Calculated properties

BaGa2Sn2 (space group No. 139) / r2SCAN / unscreened plasma frequency: 6.09 eV / root-mean-square Fermi velocity: 11.4 ×10⁵ m/s / ρλ: 15.9 ×10⁻¹⁶ Ω m² / plasma frequency along the direction where it is lowest: 2.15 eV / largest intraband plasma frequency: 7.31 eV / ρλ along the most favorable axis: 11.3 ×10⁻¹⁶ Ω m²
VTc(111)/GeS(100) interface / r2SCAN+rVV10 / minimum interfacial distance: 2.37 Å / interface dipole: -0.22 eV
(11-20) YCuSe2 surface (space group No. 156), film 6.1 angstroms in thickness / HSE06 / surface energy σ: 0.64 J/m^2
Co2NiRh (space group No. 139) / r2SCAN / interband ε_2 averaged over 800–2500 nm: 48
SrIrAl6 (space group P4/mmm) / r2SCAN / real part of the relative permittivity at 633 nm: -2.9 / imaginary permittivity ε″ at 633 nm: 12
WMoSe3S (space group No. 187) / r2SCAN+rVV10 / average net Bader charge per W atom: 1.32 e / average net Bader charge per Mo atom: 1.05 e / average net Bader charge per Se atom: -0.54 e / average net Bader charge per S atom: -0.75 e
Rb3Ca4F12 (space group Im-3) / r2SCAN / magnetic ordering (Curie) temperature: 30 K / magnetic ordering temperature in the mean-field approximation: 44 K / paramagnetic Curie temperature θ_p: 44 K / width of the magnon spectrum: 474 meV
InGeSiP (space group No. 31) / r2SCAN+rVV10 / formation energy with respect to competing phases: 32 meV atom⁻¹ / cohesive energy per atom: 3.91 eV per atom
Rb4CoO4 (space group No. 137) / r2SCAN+U / closest Co–O contact distance: 1.82 Å / closest Rb–O contact distance: 2.89 Å
YMg7 (space group No. 139) / r2SCAN / resistivity–mean free path product along the worst axis: 22.2 ×10⁻¹⁶ Ω m²
CuCd3Br8 (space group No. 12) / r2SCAN+rVV10 / E_above_hull: 22 meV atom⁻¹ / cohesive energy per atom: 2.53 eV per atom / mass density: 5.18 g/cm3
InGa3N4 (space group P-43m), (221) surface / r2SCAN (remark: may be polar) / surface energy σ: 2.29 J/m^2
Sr6Sb2PSe (space group P21/c) / r2SCAN+rVV10 / magnetic moment per atom: 0.10 Bohr magnetons per atom
Eu3InP3 (space group No. 62) / r2SCAN+rVV10 / electric field gradient (EFG) V_zz at indium nuclei: -2.89 ×10²¹ V/m² / electric field gradient asymmetry η at the indium nucleus: 0.38 / absolute value of eQV_zz/h at the indium nucleus: 54.0 MHz / position of the highest-frequency peak in the indium NQR spectrum: 8.89 MHz
In4Ge(PF6)4Cl2 (space group No. 5), gap: G0W0 / the Bethe-Salpeter equation (on r2SCAN's bands) / E_b^BSE (lowest singlet exciton): 2.172 eV / energy of the first bright exciton relative to the lowest singlet exciton: 550 meV / offset above S_1 of the lowest singlet exciton that is not optically dark: 0.000 meV / total oscillator strength per unit volume of the lowest-energy bright exciton: 0.14 per nm³ / oscillator strength of the first bright exciton along its strongest polarization direction: 0.4 per nm³ / singlet–triplet energy gap ΔE_ST: 1154.3 meV
BaYCuTe2Se (space group No. 63) / r2SCAN+rVV10 shifted to the HSE06 gap / index of refraction for a-polarized light (589 nm): 3.14 / refractive index along the b axis at 589 nm: 3.21 / refractive index n in the crystallographic c direction at λ = 589 nm: 3.08
InGaZnO4 (space group No. 160), Pt_Zn defect, 1 in every 4 substituted / PBE0 / calculated widest DOS gap near the Fermi level E_F: 1.984 eV / calculated HOMO-LUMO gap: 1.984 eV [experiment: undoped InGaZnO4 (phase not stated): band gap 3.4 eV]
MgCN2 (space group R-3m) / r2SCAN / (s11 + s12) at T = 0 K: 5.61 1/TPa / s13(0 K): -0.80 1/TPa / s33(0 K): 2.79 1/TPa
Sb2AsTe (space group No. 164) / Meep, on r2SCAN+rVV10 / extinction ratio of the wire-grid polarizer at 248 nm: 16.7 dB / WGP transmittance T at λ = 248 nm: 43 %
LuNiZn4 (space group No. 187) / PBEsol / lowest Γ-point phonon frequency excluding acoustic modes (imaginary reported as negative): 60.70 cm⁻¹ / phonon-induced electrical resistivity parallel to the basal plane at 300 K: 28.31 uOhm cm / ρ_c (phonon-limited, 300 K): 17.81 uOhm cm / λ: 0.506 / electronic mean free path ℓ at 300 K: 6.025 nm
Y2GeS (space group I41/amd) / r2SCAN / closest Y–Ge contact distance: 2.86 Å / closest Y–S contact distance: 2.86 Å
C14H12B2O4 (space group No. 14) / r2SCAN+rVV10 / modulus of rigidity (G): 14.0 GPa / Young's modulus: 35.1 GPa / Poisson's ratio σ: 0.26 / mass density: 1.45 g/cm3 / bulk modulus (K): 12.7 GPa / universal anisotropy index A^U: 15
LiCmTi2O6 (space group No. 26) / HSE06 / calculated band gap: 4.18 eV
Kr (space group No. 225), external pressure of 8 GPa / rSCAN / electron effective mass m*: 0.35 m₀ [experiment: Kr (solid, Fm-3m) at ambient pressure: electron mass 0.5 m_e (from Wannier series of methyl iodide impurity, impurity absorption spectra)]